Computed values

## Cu₂La₂CaO₆ (I4/mmm)
r2SCAN results
rigidity modulus: 74.8 GPa
Young's modulus: 192 GPa
ν: 0.28
crystallographic density Dx: 6.40 g/cm3
K: 147 GPa
universal anisotropic index: 0.41

## NiNb₂Si₂ (P4/mbm)
r2SCAN results
rigidity modulus: 105 GPa
Young's modulus: 269 GPa